Simulation summary

compound, symmetry, theory, shortest distance from Te to its first shell of neighbours [Å], longest distance from Te to its first shell of neighbours [Å]
Ga₄TeSe₃, Cm, r²SCAN+D3(BJ), 2.625, 2.630